{"compound": "CaBeAl3", "space_group": "I4mm", "method": "a learned potential, harmonic, at constant volume, on a structure that the potential relaxed and DFT didn't", "harmonic phonon heat capacity at 298 K calculated with a machine-learned potential [J/(mol K)]": 107.5}
{"compound": "SrPtSb-type BaPtAs", "method": "r2SCAN+rVV10, harmonic", "upper-to-lower edge frequency ratio of the lowest phonon band gap (r2SCAN, 1 if no gap)": 1.53, "E_ZPE (r2SCAN) [meV per atom]": 19.2, "r2SCAN vibrational entropy at 298 K [J/(mol K)]": 137.4, "harmonic vibrational heat capacity at 298 K calculated with r2SCAN [J/(mol K)]": 72.9}
{"compound": "MgBeSe2", "space_group": "P3m1", "method": "PET-OMAD-S (machine-learned potential)", "entropy at 298.15 K [J/(mol K)]": 113.44}
{"compound": "MgZnTe2", "space_group": "P-4m2", "method": "PET-OMAD-S (machine-learned potential)", "mean coefficient of linear thermal expansion at T = 300 K [10⁻⁶/K]": 7.740, "heat-capacity-weighted average of the mode Grüneisen parameters at 300 K": 0.739, "heat capacity at constant pressure (300 K) [J/(mol K)]": 95.48, "entropy at 298.15 K [J/(mol K)]": 160.28}
{"compound": "aluminum diboride (AlB2)", "space_group": "P6/mmm", "experimental value": "heat capacity = 43.64 J/(mol K) (AlB2 type), standard entropy = 34.73 J/(mol K) (298.15 K)", "method": "PET-OMAD-S (machine-learned potential)", "mean coefficient of linear thermal expansion at T = 300 K [10⁻⁶/K]": 11.81, "heat-capacity-weighted average of the mode Grüneisen parameters at 300 K": 2.030, "heat capacity at constant pressure (300 K) [J/(mol K)]": 48.90, "entropy at 298.15 K [J/(mol K)]": 35.31}
{"compound": "AlB2-type titanium diboride (TiB2)", "experimental value": "linear thermal expansion coefficient = 8 10⁻⁶/K, heat capacity = 10.58 cal/(mol K) (298 K), standard entropy = 28.49 J/(mol K) (AlB2 type, 298 K)", "method": "PET-OMAD-S (machine-learned potential)", "mean coefficient of linear thermal expansion at T = 300 K [10⁻⁶/K]": 5.590, "heat-capacity-weighted average of the mode Grüneisen parameters at 300 K": 1.379, "heat capacity at constant pressure (300 K) [J/(mol K)]": 44.37, "entropy at 298.15 K [J/(mol K)]": 27.639}
{"compound": "MgTiB4", "space_group": "Pmmm", "method": "DFT-PBEsol", "mean coefficient of linear thermal expansion at T = 300 K [10⁻⁶/K]": 6.260, "heat-capacity-weighted average of the mode Grüneisen parameters at 300 K": 1.294, "heat capacity at constant pressure (300 K) [J/(mol K)]": 93.54, "entropy at 298.15 K [J/(mol K)]": 62.64}
{"compound": "η-MgZn2", "space_group": "P63/mmc", "method": "PBEsol, harmonic", "ratio of upper to lower edge frequency of the lowest phonon band gap (PBEsol, 1 if no gap)": 1, "zero-point vibrational energy calculated with PBEsol [meV per atom]": 28.7, "harmonic lattice entropy at 298 K from PBEsol phonons [J/(mol K)]": 104.4}